DFT results

crystal, space group, theory, remark, result
Sr2Co2NiSi5, P4mm, DFT-r2SCAN, the magnetic order is undecided, total magnetic moment 0.00 μB/formula unit
AlTc3, "P6_3/mmc, #194", DFT-r2SCAN, -, total spin moment 0.00 μB/formula unit